Calculated properties

| compound | space group | case | theory | remark | result |
|---|---|---|---|---|---|
| TiPd2 | I4/mmm | - | r2SCAN | elastically unstable | elastic stiffness C11 170 GPa; elastic stiffness C12 222 GPa; elastic stiffness C13 143 GPa; elastic stiffness C33 240 GPa; elastic stiffness C44 73.1 GPa; elastic stiffness C66 101 GPa |
| BaSe(100) grown on Ag2ZnSiS4(010) | - | - | r²SCAN+rVV10 | - | work of separation 0.578 J m⁻²; shortest film–substrate distance 2.45 Å; interface dipole potential step ΔV -1.34 eV |
| SrRhZn4 | Pmma | - | r2SCAN | - | average volume per atom 19.3 Å³/atom |
| Ba2PbPuO6 | Fm-3m | - | r²SCAN+U | - | electric field gradient Vzz at O 5.87 ×10²¹ V/m²; O-site field-gradient asymmetry parameter 0.10; O quadrupolar coupling constant CQ (absolute value) 3.63 MHz; maximum oxygen nuclear quadrupole resonance (NQR) frequency 1.09 MHz |
| CdInAsS | R3m | - | PET-OMAD-S (machine-learned potential) | - | softest optical mode frequency at q = 0 (negative if unstable) 39.73 1/cm |
| BaTi2TeO8 | C2/m | - | r2SCAN | - | average volume per atom 16.0 Å³/atom |
| SrYInCl6 | P-31c | - | r²SCAN+rVV10 | - | average volume per atom 32.1 Å³/atom |
| NiMnCr2O6 | R3 | - | r²SCAN+U and HSE06 | - | low-frequency dielectric constant 11.5 |
| MgIn4SnS8 | R3m | - | r2SCAN | metallic, and in good metals electrons carry most of the heat | ratio of bulk modulus to shear modulus 3.54; longitudinal elastic wave velocity (vl) 4.60 km/s; transverse sound velocity 2.08 km/s; Debye velocity 2.35 km/s; Debye temperature (ΘD) 243 K; minimum phonon thermal conductivity 0.59 W m⁻¹ K⁻¹ |
| KCuH2 | C2/m | +3% uniaxial strain along [001] | r2SCAN | - | softest optical mode frequency at q = 0 (negative if unstable) 62.88 1/cm; average ε∞ 4.062; directionally averaged long-wavelength refractive index 2.016 |
| Ba2ZnPtO6 | Fm-3m | - | r2SCAN | - | theoretical band gap with SOC 0.00 eV |
| LaPdCuGa2 | P4/nmm | - | r2SCAN | - | average volume per atom 19.1 Å³/atom |
| AgCr3O8 | C2/m | - | r²SCAN+U | - | maximum phonon wavenumber 998 1/cm; highest LO phonon frequency at Γ 990 1/cm; phonon band center 402 1/cm; Debye temperature from the mean lattice vibrational frequency 771 K; widest phononic band gap 302 1/cm; ZPE 74.7 meV atom⁻¹ |
| Ta2VO7 | P2_1 | - | r²SCAN+U+rVV10 | - | formation energy from the elements -2.93 eV atom⁻¹ |
| Li6HgI8 | Fm-3m | - | r²SCAN+rVV10 | - | energy above the convex hull 13 meV atom⁻¹; cohesive energy of the solid 2.62 eV atom⁻¹; crystallographic density Dx 4.87 g/cm³; formation energy per atom including spin-orbit coupling -1.132 eV atom⁻¹ |
| CdZnSe2 | R3m | - | r²SCAN+rVV10 | - | me* in the ab plane 0.11 mₑ; electron effective mass me* along the c direction 0.12 mₑ |
| Sc3Cu2In4 | C2/m | - | r2SCAN | - | 3d-projected electron count per Sc site in the occupied bands 1.9; centre of gravity of the occupied Sc 3d states with respect to the Fermi energy -1.63 eV; 3d-projected electron count per Cu site in the occupied bands 9.7; centre of gravity of the occupied Cu 3d states with respect to the Fermi energy -3.17 eV; 5s-projected electron count per In site in the occupied bands 1.2; centre of gravity of the occupied In 5s states with respect to the Fermi energy -6.09 eV |
| Bi6HfO8(PO4)2 | C2 | substitutional Fe impurity at the Hf site (Fe_Hf) | r²SCAN with HSE06 band edges | further charges may be stable | number of unpaired electrons in the 0 charge state 4; number of unpaired electrons in the -1 charge state 5; number of unpaired electrons in the -2 charge state 4 |
| langbeinite-type Rb2Ca2(SO4)3 | - | - | HSE06 | - | theoretical minimum direct energy gap 7.33 eV; theoretical band gap with SOC 7.33 eV |
| Ca2Ti6O11N2 | Cm | - | r2SCAN | - | DOS effective mass md* of the conduction band 2.7 mₑ; NC (300 K) 1.1e+20 cm⁻³; energy difference between the first and second conduction bands 0.12 eV; hole mass 6.9 mₑ; DOS effective mass m*_DOS (holes) 10 mₑ; effective density of states in the valence band at 300 K 8.4e+20 cm⁻³ |
| C10H16BrN2S4Sb | P-1 | - | r²SCAN+rVV10 | - | electron effective mass along a direction 9° from [100] 1.3 mₑ; electron effective mass m* along a direction tilted 11° from the reciprocal axis b* 3.6 mₑ; effective mass mn* for electrons 7° away from the c axis 7.2 mₑ |
| Na3Bi2UTe6 | C2/m | - | r²SCAN+rVV10 | - | hole effective mass along [010] 17 mₑ; mh* along a 27 mₑ |
| wurtzite gallium(III) nitride | - | substitutional La impurity at the Ga site (La_Ga) | DD-RSH-CAM | - | ZPL energy for electron capture by the +1 charge state 3.03 eV; relaxation energy E_rel (electron capture, initial charge +1) 0.69 eV; average vibrational quantum for electron capture by a centre of charge +1 54 meV; lower bound on the Huang–Rhys factor S for electron capture in charge state +1 12.6; classical activation energy for non-radiative electron capture by a centre of charge +1 2.00 eV; peak emission energy Eem for electron capture at charge +1 (if radiative) 2.35 eV |
| Ti2ReCo | Fm-3m | - | r2SCAN | - | net spin moment 0.00 μB/atom |